First-principles data

- KNbO$_{2}$ (P-6m2), oxygen vacancy: the study of a defect in DD-RSH-CAM (with r2SCAN's lattice and size correction) defect acceptor level above the VBM (DD-RSH-CAM) 1.27 eV, depth of the deepest CTL from the closest band edge (DD-RSH-CAM functional) 0.70 eV